Calculated properties

Calculations on Zn2IrY (Pnma, no. 62) with DFT-r2SCAN yield a convex hull distance ΔE_hull of 36 meV/atom, a cohesive energy (E_coh) of 4.13 eV atom⁻¹, a DOS at the Fermi level of 0.48 per eV per atom, a Sommerfeld constant without mass enhancement of 4.52 mJ/(mol K²), a mass density of 9.33 g/cc and an energy of formation including the spin-orbit interaction of -0.575 eV atom⁻¹.
Calculations on AuPt3Ca4 (Pmm2, no. 25) with DFT-r2SCAN yield a convex hull distance ΔE_hull of 10 meV/atom, a cohesive energy (E_coh) of 4.54 eV atom⁻¹, a DOS at the Fermi level of 0.27 per eV per atom, a Sommerfeld constant without mass enhancement of 5.04 mJ/(mol K²), a mass density of 8.39 g/cc and an energy of formation including the spin-orbit interaction of -0.895 eV atom⁻¹.
Calculations on V2Ru3Si2 (R3m) with DFT-r2SCAN yield a convex hull distance ΔE_hull of 49 meV/atom, a cohesive energy (E_coh) of 5.96 eV atom⁻¹, a DOS at the Fermi level of 0.03 per eV per atom, a Sommerfeld constant without mass enhancement of 0.49 mJ/(mol K²) and a mass density of 7.89 g/cc.
Calculations on Ga3La4 (R-3, no. 148) with DFT-r2SCAN yield a convex hull distance ΔE_hull of 84 meV/atom, a cohesive energy (E_coh) of 3.99 eV atom⁻¹, a DOS at the Fermi level of 0.98 per eV per atom, a Sommerfeld constant without mass enhancement of 16.17 mJ/(mol K²) and a mass density of 6.49 g/cc.
Calculations on In2Ba10N3 (C2/m, no. 12) with r2SCAN+rVV10 yield a convex hull distance ΔE_hull of 38 meV/atom, a cohesive energy (E_coh) of 3.32 eV atom⁻¹, a DOS at the Fermi level of 0.35 per eV per atom, a Sommerfeld constant without mass enhancement of 12.4 mJ/(mol K²) and a mass density of 5.15 g/cc.
With DFT-r2SCAN, we obtain for PtRh2ScB (P4/mmm, no. 123) a convex hull distance ΔE_hull of 22 meV/atom, a cohesive energy (E_coh) of 6.21 eV atom⁻¹, a DOS at the Fermi level of 0.04 per eV per atom, a Sommerfeld constant without mass enhancement of 0.45 mJ/(mol K²), a mass density of 10.8 g/cc and an energy of formation including the spin-orbit interaction of -0.841 eV atom⁻¹.
Calculations on Ga4Ir2CoY (R-3m, no. 166) with DFT-r2SCAN yield a convex hull distance ΔE_hull of 101 meV/atom, a cohesive energy (E_coh) of 4.86 eV atom⁻¹, a DOS at the Fermi level of 0.41 per eV per atom, a Sommerfeld constant without mass enhancement of 7.68 mJ/(mol K²), a mass density of 10.53 g/cc and an energy of formation including the spin-orbit interaction of -0.543 eV atom⁻¹.
With DFT-r2SCAN, we obtain for Ga2AuPd3 (Ibam, no. 72) a convex hull distance ΔE_hull of 73 meV/atom, a cohesive energy (E_coh) of 4.04 eV atom⁻¹, a DOS at the Fermi level of 0.25 per eV per atom, a Sommerfeld constant without mass enhancement of 3.54 mJ/(mol K²), a mass density of 11.48 g/cc and an energy of formation including the spin-orbit interaction of -0.473 eV atom⁻¹.
Calculations on Er2ReC2 (Pnma) with DFT-r2SCAN (remark: 4f levels left out) yield a convex hull distance ΔE_hull of 0.0 meV/atom, a DOS at the Fermi level of 0.36 per eV per atom, a Sommerfeld constant without mass enhancement of 4.20 mJ/(mol K²), a mass density of 11.31 g/cc and an energy of formation including the spin-orbit interaction of -0.588 eV atom⁻¹.
With DFT-r2SCAN, we obtain for CuY2 (C2/m, no. 12) a convex hull distance ΔE_hull of 21 meV/atom, a cohesive energy (E_coh) of 4.19 eV atom⁻¹, a DOS at the Fermi level of 0.81 per eV per atom, a Sommerfeld constant without mass enhancement of 5.73 mJ/(mol K²) and a mass density of 5.21 g/cc.
With DFT-r2SCAN, we obtain for GaPd6Ge (I-42m, no. 121) a convex hull distance ΔE_hull of 15 meV/atom, a cohesive energy (E_coh) of 4.37 eV atom⁻¹, a DOS at the Fermi level of 0.42 per eV per atom, a Sommerfeld constant without mass enhancement of 7.92 mJ/(mol K²) and a mass density of 10.95 g/cc.
With DFT-r2SCAN, we obtain for FeRhPt (Cmcm) a convex hull distance ΔE_hull of 54 meV/atom, a cohesive energy (E_coh) of 5.47 eV atom⁻¹, a DOS at the Fermi level of 0.62 per eV per atom, a Sommerfeld constant without mass enhancement of 4.38 mJ/(mol K²), a mass density of 13.96 g/cc and an energy of formation including the spin-orbit interaction of -0.198 eV atom⁻¹.
Calculations on CrRh3 (P63/mmc) with DFT-r2SCAN yield a convex hull distance ΔE_hull of 25 meV/atom, a cohesive energy (E_coh) of 5.08 eV atom⁻¹, a DOS at the Fermi level of 1.03 per eV per atom, a Sommerfeld constant without mass enhancement of 9.68 mJ/(mol K²) and a mass density of 11.09 g/cc.
With DFT-r2SCAN, we obtain for InMnSr2S5 (Cmc21, no. 36) a convex hull distance ΔE_hull of 77 meV/atom, a cohesive energy (E_coh) of 4.17 eV atom⁻¹, a DOS at the Fermi level of 0.08 per eV per atom, a Sommerfeld constant without mass enhancement of 1.80 mJ/(mol K²) and a mass density of 3.92 g/cc.
With DFT-r2SCAN, we obtain for CoCaC2 (Cc, no. 9) a convex hull distance ΔE_hull of 62 meV/atom, a cohesive energy (E_coh) of 5.62 eV atom⁻¹, a DOS at the Fermi level of 0.07 per eV per atom, a Sommerfeld constant without mass enhancement of 0.64 mJ/(mol K²) and a mass density of 4.09 g/cc.
Calculations on AgAu5Sb6 (C2/m) with DFT-r2SCAN yield a convex hull distance ΔE_hull of 80 meV/atom, a cohesive energy (E_coh) of 2.92 eV atom⁻¹, a DOS at the Fermi level of 0.47 per eV per atom, a Sommerfeld constant without mass enhancement of 13.2 mJ/(mol K²), a mass density of 10.83 g/cc and an energy of formation including the spin-orbit interaction of 0.014 eV atom⁻¹.
Calculations on CuIrZr2 (Pmc21, no. 26) with DFT-r2SCAN yield a convex hull distance ΔE_hull of 39 meV/atom, a cohesive energy (E_coh) of 6.20 eV atom⁻¹, a DOS at the Fermi level of 0.67 per eV per atom, a Sommerfeld constant without mass enhancement of 6.32 mJ/(mol K²), a mass density of 10.03 g/cc and an energy of formation including the spin-orbit interaction of -0.600 eV atom⁻¹.
With DFT-r2SCAN, we obtain for AlZn5 (C2/m, no. 12) a convex hull distance ΔE_hull of 34 meV/atom, a cohesive energy (E_coh) of 1.79 eV atom⁻¹, a DOS at the Fermi level of 0.28 per eV per atom, a Sommerfeld constant without mass enhancement of 4.02 mJ/(mol K²) and a mass density of 6.67 g/cc.
Calculations on HfMg15 (P-6m2, no. 187) with DFT-r2SCAN yield a convex hull distance ΔE_hull of 44 meV/atom, a cohesive energy (E_coh) of 1.96 eV atom⁻¹, a DOS at the Fermi level of 0.45 per eV per atom, a Sommerfeld constant without mass enhancement of 16.8 mJ/(mol K²), a mass density of 2.52 g/cc and an energy of formation including the spin-orbit interaction of 0.043 eV atom⁻¹.
Calculations on MoPt2 (Immm) with DFT-r2SCAN yield a convex hull distance ΔE_hull of 0.0 meV/atom, a cohesive energy (E_coh) of 6.05 eV atom⁻¹, a DOS at the Fermi level of 0.60 per eV per atom, a Sommerfeld constant without mass enhancement of 4.23 mJ/(mol K²), a mass density of 17.81 g/cc and an energy of formation including the spin-orbit interaction of -0.372 eV atom⁻¹.
Calculations on IrNi3B2 (C2/m, no. 12) with DFT-r2SCAN yield a convex hull distance ΔE_hull of 48 meV/atom, a cohesive energy (E_coh) of 5.80 eV atom⁻¹, a DOS at the Fermi level of 0.40 per eV per atom, a Sommerfeld constant without mass enhancement of 5.64 mJ/(mol K²), a mass density of 10.7 g/cc and an energy of formation including the spin-orbit interaction of -0.212 eV atom⁻¹.
With DFT-r2SCAN, we obtain for Sc5Sb4S (I4/mmm, no. 139) a convex hull distance ΔE_hull of 55 meV/atom, a cohesive energy (E_coh) of 4.60 eV atom⁻¹, a DOS at the Fermi level of 0.26 per eV per atom, a Sommerfeld constant without mass enhancement of 6.2 mJ/(mol K²), a mass density of 5.15 g/cc and an energy of formation including the spin-orbit interaction of -1.270 eV atom⁻¹.
Calculations on MnAm6Ge2S14 (P3) with DFT-r2SCAN yield a convex hull distance ΔE_hull of 0.0 meV/atom, a cohesive energy (E_coh) of 4.40 eV atom⁻¹, a DOS at the Fermi level of 0.59 per eV per atom, a Sommerfeld constant without mass enhancement of 32.2 mJ/(mol K²), a mass density of 6.81 g/cc and an energy of formation including the spin-orbit interaction of -1.556 eV atom⁻¹.
With DFT-r2SCAN, we obtain for omega-Al7Cu2Rh a convex hull distance ΔE_hull of 9 meV/atom, a cohesive energy (E_coh) of 4.24 eV atom⁻¹, a DOS at the Fermi level of 0.23 per eV per atom, a Sommerfeld constant without mass enhancement of 5.3 mJ/(mol K²) and a mass density of 4.64 g/cc.
Calculations on AlIrCoNb (F-43m, no. 216) with DFT-r2SCAN yield a convex hull distance ΔE_hull of 0.0 meV/atom, a cohesive energy (E_coh) of 6.14 eV atom⁻¹, a DOS at the Fermi level of 0.05 per eV per atom, a Sommerfeld constant without mass enhancement of 0.48 mJ/(mol K²), a mass density of 10.71 g/cc and an energy of formation including the spin-orbit interaction of -0.672 eV atom⁻¹.
Calculations on In4PtPdSr2 (Amm2, no. 38) with DFT-r2SCAN yield a convex hull distance ΔE_hull of 2 meV/atom, a cohesive energy (E_coh) of 3.62 eV atom⁻¹, a DOS at the Fermi level of 0.41 per eV per atom, a Sommerfeld constant without mass enhancement of 7.84 mJ/(mol K²), a mass density of 7.89 g/cc and an energy of formation including the spin-orbit interaction of -0.739 eV atom⁻¹.
With DFT-r2SCAN, we obtain for W2Ni3Ir4 (C2/m) a convex hull distance ΔE_hull of 71 meV/atom, a cohesive energy (E_coh) of 6.68 eV atom⁻¹, a DOS at the Fermi level of 0.92 per eV per atom, a Sommerfeld constant without mass enhancement of 19.53 mJ/(mol K²), a mass density of 18.14 g/cc and an energy of formation including the spin-orbit interaction of -0.197 eV atom⁻¹.
Calculations on MnCrSi2 (P21, no. 4) with DFT-r2SCAN yield a convex hull distance ΔE_hull of 42 meV/atom, a cohesive energy (E_coh) of 4.27 eV atom⁻¹, a DOS at the Fermi level of 0.20 per eV per atom, a Sommerfeld constant without mass enhancement of 1.92 mJ/(mol K²) and a mass density of 5.70 g/cc.
Calculations on Sr4Ge5Si2 (P2/m, no. 10) with DFT-r2SCAN yield a convex hull distance ΔE_hull of 56 meV/atom, a cohesive energy (E_coh) of 3.77 eV atom⁻¹, a DOS at the Fermi level of 0.44 per eV per atom, a Sommerfeld constant without mass enhancement of 11.3 mJ/(mol K²) and a mass density of 4.60 g/cc.
With DFT-r2SCAN, we obtain for RhGaCuO4 (Imma, no. 74) a convex hull distance ΔE_hull of 35 meV/atom, a cohesive energy (E_coh) of 4.62 eV atom⁻¹, a DOS at the Fermi level of 0.37 per eV per atom, a Sommerfeld constant without mass enhancement of 6.16 mJ/(mol K²) and a mass density of 6.70 g/cc.
With DFT-r2SCAN, we obtain for Co2Zr3 (Immm, no. 71) a convex hull distance ΔE_hull of 141 meV/atom, a cohesive energy (E_coh) of 5.42 eV atom⁻¹, a DOS at the Fermi level of 0.94 per eV per atom, a Sommerfeld constant without mass enhancement of 11.00 mJ/(mol K²) and a mass density of 7.42 g/cc.
With DFT-r2SCAN, we obtain for InTi4Sb (C2/m, no. 12) a convex hull distance ΔE_hull of 61 meV/atom, a cohesive energy (E_coh) of 4.27 eV atom⁻¹, a DOS at the Fermi level of 0.82 per eV per atom, a Sommerfeld constant without mass enhancement of 11.64 mJ/(mol K²), a mass density of 6.46 g/cc and an energy of formation including the spin-orbit interaction of -0.329 eV atom⁻¹.